Simulation summary

Sc3As2Se (P-3m1) by r2SCAN → conventional cell volume (6 atoms) 123.6 Å³, volume per atom 20.61 Å³
ordered MgPbSe1.5Te0.5 (P1) by r2SCAN → cell volume 216.2 Å³, number of atoms in the cell 8
AgPd(IO3)3 (P-1) by r2SCAN → volume of the unit cell 441.3 Å³, number of formula units Z 2
Ag3ZrNbS5 (P3) by r2SCAN+rVV10 → unit cell volume (Z = 4) 821.6 Å³
Ca2CoSi2O7 (P-421m) by r2SCAN → cell volume 305.5 Å³, number of formula units Z 2, volume per atom 12.73 Å³
Ba3InBi (C2/m) by r2SCAN+rVV10 → cell volume (20 atoms) 840.0 Å³
ZnCdTe2 (Pmc21) by PBEsol → unit-cell volume 247.2 Å³, number of formula units Z 2
SrCaCdAsSb (Cmc21) by SOGGA → unit cell volume 563.1 Å³, number of atoms in the cell 20
Au3Ag2In4 (P3m1) by PBEsol → unit cell volume 198.9 Å³, number of formula units Z 1, volume per atom 22.10 Å³
AgInS2 (Pna21) by PET-MAD-S 1.6+D3(BJ) (machine-learned potential) → unit-cell volume 387.4 Å³, number of atoms in the cell 16, volume per atom 24.21 Å³
LaZn3As3 (Pnma) by r2SCAN → unit-cell volume (Z = 4) 598.1 Å³
CuAsF4 (Cmmm) by PET-MAD-S 1.6 (machine-learned potential) → unit cell volume (12 atoms) 162.6 Å³
Sc3SiB6 (Cmcm) by r2SCAN → cell volume (Z = 8) 871.2 Å³, volume per atom 10.89 Å³
EuCdZnP2 (P3m1) by PBEsol → cell volume V 102.6 Å³, number of atoms in the cell 5
NaScCdF6 (P3) by r2SCAN → volume of the conventional unit cell (9 atoms) 98.90 Å³
Na3LiMn2O6 (C2/m) by r2SCAN+U → unit cell volume 233.3 Å³, number of formula units Z 2
In3PBi2 (P3m1) by PBE → volume of the unit cell (6 atoms) 214.6 Å³
ScGaB2N4 (Amm2) by PET-MAD-S 1.6 (machine-learned potential) → cell volume V 144.7 Å³, number of formula units Z 2
SnTa2S6 (P-1) by rev-vdW-DF2 → volume of the conventional unit cell 184.5 Å³, number of atoms in the cell 9, volume per atom 20.50 Å³
CsTl4I5 (R-3m) by r2SCAN+rVV10 → unit cell volume (hexagonal axes) 1163 Å³, number of formula units Z 3, volume per atom 38.77 Å³
Mg3AlN3 (R3m) by r2SCAN → unit cell volume (hexagonal axes) 247.6 Å³, number of atoms in the cell 21
CsRb3Pt2Sb4 (Amm2) by r2SCAN → volume of the unit cell 743.3 Å³, number of formula units Z 2
YPd5Sn (P4/mmm) by r2SCAN → unit cell volume (7 atoms) 125.9 Å³
Y2Sc3Al2N7 (R3m) by PET-OMAD-S+D3(BJ) (machine-learned potential) → unit-cell volume (hexagonal axes, Z = 3) 459.3 Å³, volume per atom 10.94 Å³
Cr5Si3 (I4/mcm) by vdW-DF2 → volume of the unit cell 395.5 Å³, number of atoms in the cell 32
Li2AgAu5 (C222) by PBE → cell volume (16 atoms) 272.8 Å³
Tl2BaTe2 (R-3m) by r2SCAN+rVV10 → unit cell volume (hexagonal axes, Z = 3) 572.6 Å³, volume per atom 38.17 Å³
Mg2PtCu3 (R-3m) by r2SCAN → cell volume V (hexagonal axes) 263.7 Å³, number of atoms in the cell 18
2H-NbSe2 by HSE06+D3(BJ) → conventional cell volume 123.4 Å³, number of formula units Z 2, volume per atom 20.56 Å³
MgZr3Ir2NiIn2 (Amm2) by PBEsol → volume of the unit cell 323.3 Å³, number of atoms in the cell 18
CaGe2(BO3)2 (R-3) by HSE06 → cell volume (hexagonal axes) 483.8 Å³, number of formula units Z 3
Zn3SO2 (Cmc21) by PBE → unit-cell volume 350.1 Å³, number of formula units Z 4